{"compound": "WPd4", "space_group": "I4/mmm", "method": "MACE-MPA-0 (machine-learned potential)", "V/N [Å³/atom]": 15.4}
{"compound": "Hf2MnCo6", "space_group": "Fmmm", "method": "r²SCAN", "⟨V_Bader⟩(Hf) [Å3]": 13.3, "⟨V_Bader⟩(Mn) [Å3]": 12.3, "⟨V_Bader⟩(Co) [Å3]": 13.3}